formula & symmetry & system & method & result \\
\hline
YZrGa4 & Immm & - & r2SCAN & electric field gradient Vzz at Ga 0.76 ×10²¹ V/m²; asymmetry parameter of the electric field gradient at Ga 0.57; Ga NQCC (absolute value) 3.16 MHz; position of the highest-frequency peak in the gallium NQR spectrum 1.66 MHz \\
Cr6SnGe & P-3m1 & 2 + 2 superlattice & SCAN & mean density of states in a window of roughly ±0.4 eV centred on EF 0.963 states/eV per atom \\
Zr2TaZn & P4/mmm & - & r2SCAN & ħω_p 4.88 eV; Fermi-surface rms average of vF 4.21 ×10⁵ m/s; ρ·λ 9.34 ×10⁻¹⁶ Ω m²; ħω_p,min 3.63 eV; maximum Drude plasma frequency 5.40 eV; product of resistivity and electron mean free path along the most favourable axis 7.74 ×10⁻¹⁶ Ω m² \\
Rb5KO3 & P2/m & - & HSE06 & computed bandgap energy 2.79 eV \\